Calculated properties

At the r²SCAN level, Ti4Mn3Cu (space group Pmmm) shows an energy above hull of 27 meV/atom, a cohesive energy of 4.15 eV/atom, a states at Fermi level of 1.00 per eV per atom, an unenhanced Sommerfeld coefficient of 18.88 mJ/(mol K²) and a density of 6.01 g/cm³.
According to r²SCAN, tetragonal Ga₂Ti₃W (space group #123) has an energy above hull of 42 meV/atom, a cohesive energy of 5.00 eV/atom, a states at Fermi level of 0.44 per eV per atom, an unenhanced Sommerfeld coefficient of 6.24 mJ/(mol K²), a density of 8.19 g/cm³ and a formation energy with spin-orbit coupling of -0.380 eV/atom.
At the r²SCAN level, La2Ru2Zn3 (space group C2/m) shows an energy above hull of 39 meV/atom, a cohesive energy of 3.87 eV/atom, a states at Fermi level of 0.55 per eV per atom, an unenhanced Sommerfeld coefficient of 9.03 mJ/(mol K²) and a density of 7.98 g/cm³.
At the r²SCAN level, La3Ir2Pt2Si4 (space group Immm) shows an energy above hull of 0.0 meV/atom, a cohesive energy of 6.30 eV/atom, a states at Fermi level of 0.60 per eV per atom, an unenhanced Sommerfeld coefficient of 15.5 mJ/(mol K²), a density of 9.89 g/cm³ and a formation energy with spin-orbit coupling of -1.196 eV/atom.
At the PBEsol+DMFT level, tetragonal Co₂NiSc₃ (space group #123) shows an electronic heat capacity coefficient γ of 17.208 mJ/(mol K²).
At the r2SCAN+rVV10 level, TlGdAgTe3 (space group Cmcm) shows an energy above hull of 62 meV/atom, a cohesive energy of 3.67 eV/atom, a states at Fermi level of 0.51 per eV per atom, an unenhanced Sommerfeld coefficient of 7.26 mJ/(mol K²), a density of 7.66 g/cm³ and a formation energy with spin-orbit coupling of -0.767 eV/atom.
At the r²SCAN level, monoclinic Ga₃La (space group #12) shows an energy above hull of 0.0 meV/atom, a cohesive energy of 3.79 eV/atom, a states at Fermi level of 0.19 per eV per atom, an unenhanced Sommerfeld coefficient of 1.80 mJ/(mol K²) and a density of 6.71 g/cm³.
At the PET-MAD, harmonic, at constant volume, on a structure that the potential relaxed and DFT didn't level, tetragonal Ge₂O₅Ti₂ (space group #115) shows a harmonic heat capacity at 298 K by a learned potential of 174.6 J/(mol K).